Crystal, Symmetry, Method, E_hull [meV/atom], E_coh [eV/atom], DOS at the Fermi level [per eV per atom], Unrenormalized Sommerfeld coefficient γ0 [mJ/(mol K²)], Mass per unit volume [g/cm^3], E_form (SOC) [eV/atom]
Ti₂BiSe₆, C2/m, r²SCAN+rVV10, 92, 4.08, 0.36, 7.74, 5.82, -0.871